Calculated properties

compound & symmetry & theory & remark & result \\
\hline
Sc8InSe4 & I4/m & r2SCAN & - & unit cell volume 588.9 Å³; number of formula units Z 2; volume per atom 22.65 Å³ \\
Y3PtGa3Si2 & P-62m & HSEsol & - & volume of the conventional unit cell (Z = 1) 168.2 Å³ \\
tetragonal Hf$_2$MoCd & P4/mmm & OFR2 & - & unit cell volume 77.26 Å³; number of atoms in the cell 4; volume per atom 19.32 Å³ \\
InGaN2 & R3m & PET-OMAD-S (machine-learned potential) & - & volume of the unit cell (hexagonal axes, 12 atoms) 161.2 Å³; volume per atom 13.43 Å³ \\
monoclinic Cd$_2$Ge$_2$PBi$_3$ & C2 & PET-OMat-S (machine-learned potential) & - & unit cell volume 520.0 Å³; number of atoms in the cell 16 \\
trigonal Hg$_2$Ta$_3$Se$_6$ & P$\bar{3}$m1 & r2SCAN+rVV10 & - & cell volume (11 atoms) 252.7 Å³ \\
monoclinic ordered In$_{0.4}$Ga$_{0.6}$Sb & Cm & r2SCAN & - & volume of the unit cell (20 atoms) 626.3 Å³; volume per atom 31.31 Å³ \\
trigonal InAl$_2$As$_2$Bi & P3m1 & LDA & - & unit cell volume 159.0 Å³; number of atoms in the cell 6 \\
Zn9In(CN2)10 & P1 & r2SCAN & - & conventional cell volume 1060 Å³; number of formula units Z 2 \\
tetragonal BaMoSe$_4$ & I4$_1$/a & r2SCAN & - & cell volume (Z = 4) 779.5 Å³; volume per atom 32.48 Å³ \\
monoclinic ordered VSnS$_{2.5}$Se$_{1.5}$ & Cm & rVV10 & - & unit cell volume (24 atoms) 542.1 Å³; volume per atom 22.59 Å³ \\
trigonal ScHf$_3$Sn$_2$C$_2$ & P3m1 & r2SCAN & - & unit-cell volume 140.2 Å³; number of formula units Z 1 \\
orthorhombic ScCuGa & Pnma & r2SCAN & - & volume of the conventional unit cell 196.3 Å³; number of atoms in the cell 12; volume per atom 16.36 Å³ \\
cubic SnGe$_3$Se$_4$ & Pm$\bar{3}$m & r2SCAN & - & cell volume 188.8 Å³; number of formula units Z 1 \\
orthorhombic Hf$_2$TiCu$_4$Si$_4$ & Immm & r2SCAN & - & unit cell volume 312.6 Å³; number of atoms in the cell 22; volume per atom 14.21 Å³ \\
SrPbKr2F6 & Fm-3m & r2SCAN & - & volume of the unit cell 759.6 Å³; number of formula units Z 4; volume per atom 18.99 Å³ \\
B2 CoTi & - & EAM (force field) & - & unit cell volume 28.36 Å³; number of atoms in the cell 2; volume per atom 14.18 Å³ \\
cubic Cr$_3$Pd & Pm$\bar{3}$n & r2SCAN+rVV10 & - & cell volume V (Z = 2) 97.43 Å³ \\
cubic La$_3$Au$_3$Sb$_4$ & I$\bar{4}$3d & r2SCAN+rVV10 & - & unit cell volume (Z = 4) 1049 Å³ \\
rhombohedral CuAlNCl & R3m & PBE & - & unit cell volume (hexagonal axes) 211.9 Å³; number of formula units Z 3 \\
hexagonal-diamond germanium & - & revTPSS & - & conventional cell volume 92.74 Å³; number of atoms in the cell 4 \\
cubic TiRuAgAl & F$\bar{4}$3m & PET-OMAD-S (machine-learned potential) & - & volume of the conventional unit cell (Z = 4) 235.3 Å³ \\
monoclinic ScSbSeTe$_2$ & P2$_1$/m & LDA & - & unit cell volume (Z = 2) 284.3 Å³ \\
SrMgSeTe & R3m & PBE & - & unit cell volume (hexagonal axes) 346.2 Å³; number of atoms in the cell 12 \\
Mg2GeS4 & Pnma & r2SCAN & - & volume of the unit cell (28 atoms) 576.8 Å³ \\
orthorhombic Ni$_2$Rh & Immm & r2SCAN & - & cell volume (Z = 2) 70.92 Å³ \\
tetragonal GeBi$_2$Te$_4$ & I$\bar{4}$m2 & PET-OMAD-S (machine-learned potential) & - & unit cell volume 452.2 Å³; number of atoms in the cell 14 \\
cubic Y$_3$AlN & Pm$\bar{3}$m & PET-OMat-S (machine-learned potential) & - & conventional cell volume (Z = 1) 108.8 Å³; volume per atom 21.76 Å³ \\
full-Heusler TiFe$_2$Sn & - & rSCAN & doubtful: the run may have ended in a false, metastable or unconverged electronic or spin state & unit cell volume 214.4 Å³; number of formula units Z 4 \\
triclinic AlB$_5$N$_5$As & P1 & r2SCAN+D3(BJ)-ATM & - & unit cell volume 149.6 Å³; number of atoms in the cell 12 \\
MnFeGe & P63/mmc & LDA & - & conventional cell volume 68.25 Å³; number of atoms in the cell 6 \\
Cs8K2Cu2O4TeS & I4/mmm & HSE06 & - & unit cell volume (Z = 2) 1266 Å³ \\